Computed values

Formula  Space group  Method  Calculated band gap [eV]
ZrCuF₆  I4/mmm, tetragonal  HSE  4.4
PuLa₂Na₃S₆  C2/m, monoclinic  HSE  2.5